Simulation summary

compound, space group, case, functional, volume [Å³/atom]
Hf8NiCo3, P4/mmm, +2.25% equibiaxial strain in (001), r2SCAN meta-GGA, 18.1